First-principles data

We ran r²SCAN+rVV10 on CsK$_2$SrCl$_5$ in Immm, no. 71 and found that its electron effective mass is 0.48 m_0.
When mobile electrons in LuBiO$_3$ in Pnma, no. 62 is calculated with HSE06 + SOC, the maximum power factor per unit relaxation time (PF/τ) at 300 K is 16 ×10¹⁰ W/(m K² s), the maximum power factor per unit relaxation time (PF/τ) at 600 K is 30 ×10¹⁰ W/(m K² s) and the maximum power factor per unit relaxation time (PF/τ) at 900 K is 37 ×10¹⁰ W/(m K² s).
When Cs$_2$NaAlH$_6$ in Fm-3m, no. 225 is calculated with r²SCAN shifted to the HSE06 gap, the photon energy at which the direct absorption coefficient reaches 10 μm⁻¹ is 4.86 eV, the optical absorption coefficient for vertical transitions at a wavelength of 589 nm is 0.00 per μm and the ideal PCE at 0.5 μm absorber thickness (direct transitions only) is 0.0 %.
When Na$_3$MnSc$_3$Se$_8$ in R-3m, no. 166 is calculated with r²SCAN, the electric field gradient (EFG) V$_{zz}$ at sodium nuclei is -0.38 ×10²¹ V/m², the electric field gradient asymmetry η at the sodium nucleus is 0.33, the Na quadrupolar coupling constant C$_Q$ (absolute value) is 0.950 MHz, the maximum sodium nuclear quadrupole resonance (NQR) frequency is 0.483 MHz, the electric field gradient (EFG) V$_{zz}$ at manganese nuclei is -0.57 ×10²¹ V/m² and the electric field gradient asymmetry η at the manganese nucleus is 0.02.
We ran r²SCAN on LiOsF$_6$ in R-3, no. 148 and found that its bulk elastic modulus is 18 GPa.
We ran r²SCAN on the (101) surface of Pd2OCl2 in I41/amd (ending in half a plane of Pd over Cl, from the bulk band edges) and found that its conduction band minimum below the vacuum level is 5.31 eV.
We ran r²SCAN on Ir2Cu3 in R-3m and found that its n(Ir 5d) per atom summed over filled states is 7.9, its barycentre of the filled part of the Ir 5d band referenced to the Fermi energy is -3.84 eV, its n(Cu 3d) per atom summed over filled states is 9.8 and its barycentre of the filled part of the Cu 3d band referenced to the Fermi energy is -2.82 eV.
We ran r²SCAN on LiB$_{13}$C$_2$ in Imma, no. 74 and found that its C$_{11}$ is 505 GPa, its C$_{12}$ is 51.6 GPa, its C$_{13}$ is 104 GPa, its C$_{22}$ is 472 GPa, its C$_{23}$ is 48.1 GPa and its C$_{33}$ is 480 GPa.
We ran HSE06 + SOC on SrZrN$_2$ in R-3m, no. 166 and found that its σ/τ at zero doping and T = 600 K is 0.00010 ×10¹⁸ per Ω m s and its σ/τ at zero doping and T = 900 K is 0.0082 ×10¹⁸ per Ω m s.
When Fe$_3$CoAs$_8$ in P2/m, no. 10 is calculated with HSE06, the calculated bandgap is 0.00 eV.
We ran r²SCAN+rVV10 on a (120) slab of Ag$_3$SbSe$_2$S$_2$ in Pmn2$_1$, no. 31 (remark: perhaps lowered by a distortion) and found that its surface formation energy is 0.34 J/m².
When a Va$_{Sc}^{0}$ center in cubic perovskite ScRh$_3$B (Sc-rich) is calculated with r²SCAN, the ΔE$_f$ without atomic relaxation is 6.05 eV and the variation of the total magnetic moment is 0.0 μ_B.
When BeZn$_3$Se$_4$ in Pm, no. 6 (+2.4% biaxial strain parallel to (010), zero out-of-plane strain) is calculated with r²SCAN, the mean distance to the closest neighbouring atom is 2.388 Å, the minimum first-shell distance around Zn is 2.449 Å and the distance from Zn to its farthest first-shell neighbor is 2.536 Å.
We ran r²SCAN on Rb$_2$CaH$_4$ in I4/mmm, no. 139 and found that its dω/dP of the highest-frequency phonon is 82.1 cm-1/GPa, its −d ln ω$_{max}$/d ln V is 1.34, its lowest mode gamma of vibrations at 50 cm-1 or higher is 0.03 and its bulk modulus B is 19 GPa.
We ran r²SCAN+rVV10 on C$_7$H$_{10}$NO$_6$P in P-1, no. 2 and found that its NN H–O separation is 0.99 Å, its NN H–N separation is 1.04 Å, its NN C–H separation is 1.08 Å, its NN C–O separation is 1.22 Å, its smallest carbon–carbon separation d$_{min}$ is 1.38 Å and its NN P–O separation is 1.51 Å.
When Pr2W2O9 in P21/c is calculated with r²SCAN, the electron effective mass along the c axis is 1.5 m_0, the m$_e$* (⊥ bc) is 20 m_0 and the electron effective mass along the b axis is 20 m_0.